{"formula": "PbRu2Ce2", "sg": "Cmmm", "xc": "r²SCAN", "volume [Å³/atom]": 22.5}